r2SCAN meta-GGA predicts that the Au3Ca2 (112) surface [Immm, No. 71] has a workfunction of 3.24 eV.